DFT results

formula	space group	case	theory	remark	E_form (EF at midgap) [eV]
shandite-type Co3InSnS2	-	Co-site vacancy (V_Co), optimal growth conditions for forming the defect	r²SCAN with HSE06 band edges	further charges may be stable	1.07
SrAl2S4	Fddd	interstitial Sr, in the growth that favours it most	r²SCAN with HSE06 band edges	further charges may be stable	1.41
Al1 Cu1 Hg2 Te4	Pmn2_1, no. 31	La dopant on a Hg site (La_Hg), optimal growth conditions for forming the defect	r²SCAN+rVV10 with HSE06 band edges	-	1.55
Zn2SeS	R3m	interstitial H, in the growth that favours it most	r²SCAN with HSE06 band edges	-	2.04